Simulation summary

Within PBEsol+DMFT, rhombohedral Al₅NiCo₂ (R-3m) (3 GPa) is found to have a largest paramagnetic-state d-shell local moment at long times of 0.613 Bohr magnetons, a largest instantaneous d-shell magnetic moment of 1.512 Bohr magnetons and an effective mass enhancement of 1.968. tetragonal InAgI₂ (P-42₁m) was studied in HSE06, where its theoretical minimum direct band gap equals 2.01 eV and its theoretical Eg (with SOC) equals 1.63 eV. orthorhombic Rb₂PH (Pnma) was studied in r2SCAN+rVV10 shifted to the HSE06 gap, where its theoretical energy difference ΔE (absorption onset minus band gap) equals 0.29 eV, its direct absorption edge (α = 10 μm⁻¹) equals 2.79 eV, its α_direct at λ = 589 nm equals 0.20 per μm and its ideal solar cell efficiency for a 0.5 μm thick absorber with direct absorption only equals 16.4 %. TiV8 (I4/mmm) was studied in r2SCAN, where its ε1 at 633 nm equals 0.52 and its optical dielectric constant (imaginary part, 633 nm) equals 27. Within r2SCAN with HSE06 band edges, a HfPt gate electrode on a-Al₂O₃ (remark: a learned potential made the glass; doubtful) is found to have a hole injection barrier of 4.42 eV. rhombohedral Zn₃Cu₂Rh₂(0001) (R-3m) (12.0 Å slab) was studied in MS-PBEl, where its near-Fermi-level density of states (DOS, window half-width ≈ 0.2 eV) equals 0.527 states/eV per atom. trigonal Mo₂DyRbO₈ (P-3m1) was studied in r2SCAN, where its electron effective mass m* equals 1.60 m0. Within PBEsol+SOC, ZrAgSn2 (P4/nmm) is found to have a temperature coefficient of resistivity at room temperature of 0.35 % per K, an electrical resistivity at 77 K of 5.1 uOhm cm, a 8 nm wire resistivity at room temperature along the best of three axes of 47 uOhm cm, a current-weighted MFP at room temperature of 6.6 nm, a Drude scattering time τ at room temperature of 11 fs and an electronic part of the thermal conductivity at room temperature derived from the electrical resistivity via the W–F law of 25 W/(m K). Within r2SCAN+rVV10, triclinic C₆H₆N₄O₃Pb (P-1) is found to have an O 2p electron count per atom (filled states) of 4.8, an occupied O 2p band centre relative to the VBM of -3.64 eV, a N 2p electron count per atom (filled states) of 3.3, an occupied N 2p band centre relative to the VBM of -4.26 eV, a H 1s electron count per atom (filled states) of 0.6 and an occupied H 1s band centre relative to the VBM of -6.42 eV. AcCdPO (R-3m) was studied in r2SCAN, where its elastic shear modulus equals 45 GPa and its modulus of elasticity equals 113 GPa. hexagonal V₂MgB₆ (P6/mmm) was studied in r2SCAN, where its atomic volume equals 8.2 Å3/atom. monoclinic HfY₃O₆ (P2₁/m) was studied in PBEsol, where its calculated density equals 7.01 g/cm^3, its ΔE vs. competing phases equals 167 meV per atom and its DOS(EF) equals 0.08 per eV per atom. a Fe(110)/MgF₂(100) Schottky contact was studied in r2SCAN+rVV10 with HSE06 band edges (remark: this method failed a lab check: a barrier's change between two metals on one substrate), where its electron injection barrier equals 2.87 eV and its hole injection barrier equals 6.76 eV. Within r2SCAN, tetragonal Ir₂NbTaLa (I-4m2) is found to have a product of resistivity and electron mean free path along the least favourable axis of 21.3 ×10⁻¹⁶ Ω m². Sc on the Nb site (site 3 of 3) in monoclinic WNb₃S₈ (Cm) (on 1 of 12 sublattice sites) was studied in rVV10, where its near-Fermi-level density of states (DOS, window half-width ≈ 0.4 eV) equals 0.508 states/eV per atom. monoclinic TlNaK₂I₄ (P2/m) was studied in PET-OMat-S (machine-learned potential), where its lowest optical-branch frequency at the BZ center (negative for an imaginary mode) equals 25.36 1/cm. Within r2SCAN, cubic ZrHfBa₂O₆ (Fm-3m) (remark: without LO-TO splitting) is found to have a top zone-centre optical mode of 814 1/cm. Within r2SCAN, tetragonal InPdTi₄ (P4/mmm) is found to have a R(450 nm) of 50 %, a R(550 nm) of 56 %, a R(633 nm) of 61 % and a R(650 nm) of 61 %. Within r2SCAN, MoCoGe (Pnma) is found to have a Curie-Weiss temperature θCW of 121 K. CaPd5B2 (Immm) was studied in r2SCAN (remark: elastically unstable), where its stiffness coefficient c11 equals 193 GPa, its stiffness coefficient c12 equals 109 GPa, its stiffness coefficient c13 equals 131 GPa, its stiffness coefficient c22 equals 230 GPa, its stiffness coefficient c23 equals 152 GPa and its stiffness coefficient c33 equals 188 GPa. Within r2SCAN, eta-carbide-type Pd₂Zr₄O is found to have a formation energy from the elements of -1.25 eV atom⁻¹. Within r2SCAN, Sr3Cu2In4 (C2/m) is found to have an imaginary part of the dielectric constant due to interband transitions at 0.5 eV of 45, an imaginary part of the dielectric constant due to interband transitions at 0.75 eV of 25, an imaginary part of the dielectric constant due to interband transitions at 1 eV of 21, an imaginary part of the dielectric constant due to interband transitions at 1.25 eV of 29, an imaginary part of the dielectric constant due to interband transitions at 1.5 eV of 36 and an imaginary part of the dielectric constant due to interband transitions at 2 eV of 15. Within HSE06, orthorhombic BaS₃(100) (Aea2) (13.7 Å slab) is found to have an E_vac − E_VBM of 4.92 eV. BaCdGaF7 (C2/c) was studied in HSE06, where its theoretical minimum direct band gap equals 6.85 eV and its theoretical Eg (with SOC) equals 6.84 eV. Within HSE06, a neutral Ni vacancy in IrNiCu2Al4 (Cmm2) (32-atom cell) is found to have a near-Fermi-level density of states (DOS, window half-width ≈ 0.4 eV) of 0.229 states/eV per atom. P-type carriers in trigonal Zn₂CaP₂ (P-3m1) was studied in HSE06+SOC, where its 300 K Seebeck coefficient when doped to 1e+18 carriers per cubic centimeter equals 438 μV K⁻¹, its 300 K Seebeck coefficient when doped to 1e+19 carriers per cubic centimeter equals 251 μV K⁻¹, its 300 K Seebeck coefficient when doped to 1e+20 carriers per cubic centimeter equals 108 μV K⁻¹ and its 300 K Seebeck coefficient when doped to 1e+21 carriers per cubic centimeter equals 31 μV K⁻¹. Within HSE06, AgTi4 (R-3m) is found to have a near-Fermi-level density of states (DOS, window half-width ≈ 0.2 eV) of 0.760 states/eV per atom. Ag5In2 (Cccm) was studied in r2SCAN, where its CIE L* equals 90, its a* (CIELAB colour) equals 1, its CIELAB yellow-blue coordinate b* equals -1 and its C* (CIELAB color) equals 2. tetragonal Ga₂Co (P4/mmm) was studied in HSE06 (remark: doubtful: it includes the strain energy of another functional's geometry), where its formation energy from the elements equals -0.12 eV atom⁻¹. TiSn3O8 (Immm) (at 300 K) was studied in r2SCAN, where its lattice thermal conductivity equals 21 W/(m K), its lattice thermal conductivity κ_pure of isotopically pure material equals 22 W/(m K), its phonon thermal conductivity κph in grains of size 100 nm equals 13 W/(m K), its lattice heat diffusivity equals 8.1 mm²/s, its constant-volume heat capacity equals 2.64 MJ/(m³ K) and its anharmonic phonon line width in % of frequency (heat-capacity-weighted average) equals 1.4. cubic Fe₄ThAs₁₂ (Im-3) was studied in r2SCAN, where its EFG tensor eigenvalue Vzz for Th equals 0.00 ×10²¹ V/m², its EFG tensor eigenvalue Vzz for Fe equals 1.99 ×10²¹ V/m², its Fe quadrupolar asymmetry parameter ηQ equals 0.00, its EFG tensor eigenvalue Vzz for As equals -14.8 ×10²¹ V/m², its As quadrupolar asymmetry parameter ηQ equals 0.34 and its abs(CQ) for As equals 112 MHz. Ca3Sc2(SeO3)6 (R-3c) (at 600 K) was studied in r2SCAN, where its percentage ratio of third-order to harmonic forces under classical thermal sampling equals 22, its % of heat-carrying phonon scattering from 4ph processes equals 12 and its percentage of lattice thermal conductivity from wave-like tunnelling equals 50.